{"formula": "Ca5P3", "sg": "No. 193", "xc": "r2SCAN", "cell volume per atom [Å3/atom]": 24.7}
{"formula": "BiAs2S4", "sg": "P1", "xc": "r2SCAN and r2SCAN+rVV10", "low-frequency dielectric constant": 26.4}
{"formula": "RuPtO4", "sg": "No. 65", "case": "6 GPa", "xc": "WC", "cell volume per atom [Å3/atom]": 10.4}
{"formula": "SnSeO5", "sg": "No. 15", "xc": "OFR2", "remark": "doubtful: it includes the strain energy of another functional's geometry", "formation energy from the elements [eV per atom]": -0.96}
{"formula": "Pnma CaZrO3(010) on F-43m TiCoSb(100), fit 2", "xc": "r2SCAN+rVV10", "ideal work of separation [J/m²]": 1.96, "minimum distance across the interface d_min [Å]": 1.90, "interface dipole potential [eV]": -0.561}
{"formula": "LaGaSi", "sg": "No. 156", "xc": "r2SCAN", "mean La Bader volume [Å³]": 23.5, "mean Ga Bader volume [Å³]": 20.8, "mean Si Bader volume [Å³]": 23.7}
{"formula": "C30H34", "sg": "P-1", "xc": "r2SCAN+rVV10", "pressure coefficient of the band gap dE_g/dP [meV/GPa]": -215, "computed volume deformation potential of the band gap aV [eV]": 1.99, "computed direct band gap deformation potential ∂Eg,dir/∂ln V [eV]": 1.99, "B [GPa]": 9.2}
{"formula": "Si3C", "sg": "No. 115", "case": "evaluated at temperature T = 300 K", "xc": "r2SCAN", "median free path of the heat carriers [nm]": 170, "median speed of heat-carrying phonons [km s⁻¹]": 5.1, "median τph (heat carriers) [ps]": 32}